Crystal, Symmetry, Functional, Lightness (L*), Color coordinate a*, b* coordinate in CIELAB colour space, C* (CIELAB color)
MoSi2-type Hf2Cu, I4/mmm, DFT-r2SCAN, 77, -1, -2, 2
mitrofanovite Pt3Te4, R-3m, r2SCAN+rVV10, 85, -2, 3, 4
Sr₃Au₄Al₄, Immm, DFT-r2SCAN, 76, 4, 5, 6
BaPd4Sn2, I4/mcm, DFT-r2SCAN, 74, 5, 12, 13
Sc2Rh4Pt2B, I4/mmm, DFT-r2SCAN, 80, -1, -2, 2
Pd₄CuSn, C2/m, DFT-r2SCAN, 81, 1, 6, 6
Zn2Ga7Al2, C2/m, DFT-r2SCAN, 94, 0.00, 0.00, 0.00
Sc4RuPd3, P4/mmm, DFT-r2SCAN, 73, 5, 14, 15